Calculations on monoclinic LiCe(CN2)2 (P2_1/m) with DFT-r2SCAN yield a dNN(C–N) of 1.22 Å, a dNN(Li–N) of 2.06 Å and a dNN(Ce–N) of 2.55 Å. Calculations on BaNiIrGa (R3m) with DFT-r2SCAN yield a dNN(Ir–Ga) of 2.49 Å, a dNN(Ni–Ir) of 2.49 Å and a dNN(Ba–Ni) of 3.17 Å. Calculations on monoclinic Rb5SiO4(OH) (C2/m) with DFT-r2SCAN yield a dNN(H–O) of 0.96 Å, a dNN(Si–O) of 1.65 Å and a dNN(Rb–O) of 2.75 Å. Calculations on monoclinic MgHSe (C2/m) with r2SCAN+rVV10 yield a first-neighbor distance r(H–H) of 0.75 Å and a dNN(Mg–Se) of 2.55 Å. With r2SCAN+rVV10, we obtain for rhombohedral La3N2 (R-3m) a dNN(La–N) of 2.48 Å. Calculations on triclinic FeNi7Rh2 (P-1) with DFT-r2SCAN yield a first-neighbor distance r(Ni–Ni) of 2.46 Å, a dNN(Ni–Rh) of 2.50 Å and a dNN(Fe–Ni) of 2.51 Å. With DFT-r2SCAN, we obtain for monoclinic RbAgInF6 (C2) a dNN(In–F) of 2.03 Å, a dNN(Ag–F) of 2.12 Å and a dNN(Rb–F) of 2.78 Å. With r2SCAN+rVV10, we obtain for triclinic YPTeS3 (P-1) a dNN(P–S) of 2.07 Å, a dNN(P–Te) of 2.40 Å and a dNN(Y–S) of 2.81 Å. Calculations on orthorhombic NaInSeS (I2_12_12_1) with r2SCAN+rVV10 yield a dNN(In–S) of 2.47 Å, a dNN(In–Se) of 2.58 Å and a dNN(Na–S) of 2.77 Å. Calculations on monoclinic Zn2TcBr8 (C2/m) with r2SCAN+rVV10 yield a dNN(Zn–Br) of 2.30 Å and a dNN(Tc–Br) of 2.52 Å. With DFT-r2SCAN, we obtain for tetragonal CaB2C (P4_2/mbc) a dNN(B–C) of 1.57 Å and a dNN(Ca–C) of 2.64 Å. Calculations on La3HfSb5 (P63/mcm) with r2SCAN+rVV10 yield a dNN(Hf–Sb) of 2.93 Å, a first-neighbor distance r(Sb–Sb) of 3.18 Å and a dNN(La–Sb) of 3.25 Å.